At the SevenNet-0 (machine-learned potential) level, Pr2O3 in P-3m1 shows a volume of the unit cell of 80.71 Å³ and a number of atoms in the cell of 5. At the r2SCAN+rVV10 level, Rb₂OsO₃ in No. 176 shows a unit cell volume (12 atoms) of 281.9 Å³. According to r2SCAN, K2PbSnCl6 in R3 has a volume of the unit cell (hexagonal axes, Z = 3) of 986.7 Å³. At the PBEsol level, Fe₆BGe₂ in No. 189 shows a unit cell volume of 98.82 Å³, a number of atoms in the cell of 9 and a volume per atom of 10.98 Å³.